1. orthorhombic CoCu₂O₃ (Pmmn, no. 59): r²SCAN+U high-frequency edge of the phonon DOS 589 cm-1, highest zone-centre LO frequency 589 cm-1, mean vibrational frequency 306 cm-1, equivalent Debye temperature for the first phonon frequency moment 586 K, max. phononic bandgap width 0 cm-1, energy of zero-point lattice vibrations 56.8 meV atom⁻¹
2. α-V₂Pb₃O₈ (C2, no. 5): DFT (r2SCAN) high-frequency edge of the phonon DOS 901 cm-1, highest zone-centre LO frequency 901 cm-1, mean vibrational frequency 316 cm-1, equivalent Debye temperature for the first phonon frequency moment 606 K, max. phononic bandgap width 310 cm-1, energy of zero-point lattice vibrations 58.7 meV atom⁻¹